Simulation summary

compound	space group	method	result
Ca2CdWO6	No. 14	DFT (r2SCAN)	unit cell volume 252.8 Å³; number of atoms in the cell 20
VAu2	No. 63	r2SCAN+rVV10	unit cell volume 196.9 Å³; number of formula units Z 4
Cd4Zn6TeS3Se6	No. 6	N12	conventional cell volume 485.1 Å³; number of formula units Z 1
FrKTe	Pnma	r2SCAN+rVV10	unit cell volume 550.6 Å³; number of atoms in the cell 12
C16H13BF2O3	No. 2	r2SCAN+rVV10	unit-cell volume 641.9 Å³; number of atoms in the cell 70; volume per atom 9.170 Å³
Ag3Rh(PO4)2	No. 12	DFT (r2SCAN)	cell volume V 332.6 Å³; number of formula units Z 2
AuAl	No. 11	DFT (PBE)	volume of the unit cell 141.1 Å³; number of formula units Z 4; volume per atom 17.63 Å³
AlN	-	HISS	unit cell volume (4 atoms) 40.94 Å³
AlThF7	No. 4	DFT (r2SCAN)	cell volume V (18 atoms) 252.5 Å³
K3NaSn3Se8	No. 125	vdW-DF3-opt2	conventional cell volume (30 atoms) 895.8 Å³
TaMnGa2	No. 65	DFT (PBEsol)	cell volume (16 atoms) 233.9 Å³; volume per atom 14.62 Å³
La2PdZnP2O2	P-4m2	TM	unit cell volume (8 atoms) 138.8 Å³